First-principles data

Q: What does DFT-r2SCAN give for La3InC (Pm-3m, cubic)?
A: The E_above_hull is 5 meV per atom, the crystal binding energy relative to isolated atoms is 4.82 eV/atom, the DOS at the Fermi level is 0.55 per eV per atom, the γ_bare is 6.50 mJ/(mol K²) and the crystallographic density Dx is 6.23 g/cm³.